Calculated properties

| Formula | Symmetry | System | Functional | Site-averaged isomer shift δIS (rel. to InSb) [mm/s] |
|---|---|---|---|---|
| Au3SnSb3 | P-1 | 121Sb Mössbauer spectrum | r2SCAN+rVV10 | -2.31 |
| tetragonal lanthanum cobalt antimonide (LaCoSb2) | P4/nmm, no. 129 | recoil-free γ-ray resonance absorption by antimony-121 | r2SCAN meta-GGA | 0.16 |
| monoclinic yttrium scandium antimonide (Y3ScSb4) | P2/c, no. 13 | recoil-free γ-ray resonance absorption by antimony-121 | r2SCAN+rVV10 | 1.41 |
| monoclinic ordered CsNa0.5Li1.5Sb | Pm, no. 6 | recoil-free γ-ray resonance absorption by antimony-121 | r2SCAN+rVV10 | 1.48 |
| monoclinic Zr2Ti4C3Sb3 | C2/c, no. 15 | recoil-free γ-ray resonance absorption by antimony-121 | r2SCAN meta-GGA | 0.00 |
| tetragonal strontium palladium platinum antimonide (Sr2PdPt3Sb4) | P-4m2, no. 115 | recoil-free γ-ray resonance absorption by antimony-121 | r2SCAN meta-GGA | 0.51 |
| YScZr2Sb2 | I4mm | 121Sb Mössbauer spectrum | r2SCAN meta-GGA | 2.09 |